DFT results

r2SCAN+rVV10 gives monoclinic I3Rb5Sn2 in #5 a unit cell volume (Z = 4) of 1916 Å³.

EAM (force field) predicts that WNi7 in Fm-3m has a unit cell volume (32 atoms) of 365.8 Å³ and a volume per atom of 11.43 Å³.